In the laboratory, PbMoO4 (scheelite type, I41/a, 24 atoms per cell) shows a unit-cell volume of 355.7 Å³.